Calculations on orthorhombic Sr3Sn2O7 [Cmcm] with r2SCAN meta-GGA (remark: has imaginary modes; without LO-TO splitting) yield a highest-frequency Γ mode without LO–TO splitting of 767 cm^-1. With r2SCAN meta-GGA, we obtain for rhombohedral Ag6AlF12 [R-3] a magnetic moment per atom of 0.2 Bohr magnetons per atom. With HSE06 hybrid DFT, we obtain for trigonal Cs3Ca2CdCl9 [P-3m1] a calculated smallest direct band-gap energy E_g,dir of 6.07 eV and a calculated band gap with SOC of 5.90 eV. With r2SCAN meta-GGA, we obtain for monoclinic MgNiSi2 [P21/m] a wavelength of the reflectance dip of 610 nm and a reflectance at the local minimum of the reflection spectrum of 43 %. With r2SCAN meta-GGA, we obtain for kesterite Ag2ZnGeS4 [I-4] (remark: without LO-TO splitting) a highest-frequency Γ mode without LO–TO splitting of 373 cm^-1. Calculations on Ba3InZr2O9 [P-3m1] with r2SCAN meta-GGA yield a magnetization of 0.052 T and an electron spin polarisation at ε_F of -93 %. With r2SCAN meta-GGA, we obtain for orthorhombic Ir2ZrGe [Cmcm] a C11 of 268 GPa, a C12 of 217 GPa, a C13 of 201 GPa, a C22 of 257 GPa, a C23 of 129 GPa and a C33 of 422 GPa. With r²SCAN+rVV10, we obtain for triclinic C6H4O4N2·H2O [P-1] a formation energy from the elements of -0.5 eV atom⁻¹. Calculations on the cubic CoSi(110)/cubic BaF2(110) interface with r²SCAN+rVV10 yield a shortest film–substrate distance of 1.80 Å and an interface dipole Δ of 2.72 eV. With r2SCAN meta-GGA, we obtain for La4IrPtAg2 [P2/m] (remark: metallic, and in good metals electrons carry most of the heat) a K/G of 2.59, a P-wave velocity V_P of 3.11 km/s, a speed of sound (transverse waves) of 1.57 km/s, an average elastic wave velocity v_m of 1.76 km/s, a Debye temp. of 170 K and a minimum phonon thermal conductivity of 0.37 W/(m K). Calculations on cubic Sr2GaNbO6 [Fm-3m] with r2SCAN meta-GGA yield a density of states effective mass for electrons of 5.9 m_e, a 300 K effective density of conduction-band states N_C of 3.6e+20 cm⁻³, an E_CB2 − E_CB1 of 0.00 eV, a hole eff. mass of 1.9 m_e, a density-of-states mass m_d* for holes of 5.4 m_e and a hole effective density of states (Nv) at 300 K of 3.1e+20 cm⁻³. Calculations on orthorhombic RbBa2NpO5 [Immm] with r²SCAN+U yield a largest on-site spin moment (sphere-integrated) of 1.84 μB. With HSE06 hybrid DFT, we obtain for tetragonal HfSe [I41md] a calculated band gap E_g of 0.2 eV. Calculations on a K_Ba center in orthorhombic ordered Ba0.25Sr0.75O [Cmmm] (under the most favorable growth conditions for the defect) with r²SCAN with HSE06 band edges (remark: further charges may be stable) yield a formation energy at the VBM for charge state -1 of 1.26 eV. With r2SCAN meta-GGA, we obtain for tetragonal Sc2Mo3 [I4/mmm] a mass density of 6.70 g/cm3, a cohesive energy per atom of 4.91 eV atom⁻¹ and a DOS at E_F of 0.715 per eV per atom. Calculations on rhombohedral LaYTe2 [R3m] with r²SCAN+rVV10 yield an average interband ε₂ between 800 and 2500 nm of 33.